compound & space group & system & method & Fröhlich scattering fraction for electrons in the impurity-free crystal at 300 K [%] & Fröhlich scattering rate for electrons in the pristine material at 300 K [per ps] & thermoelectric power from AMSET for 10¹⁹ electrons/cm³ at 300 K [μV K⁻¹] \\
\hline
CuTaO3 & C2/m, no. 12 & temperature: 300, bands: hse06, carriers: electrons, doping: 19 & AMSET without the carriers' screening of phonons (r2SCAN's bands fitted to HSE06's, with spin-orbit coupling) & 53 & 84.3 & -508 \\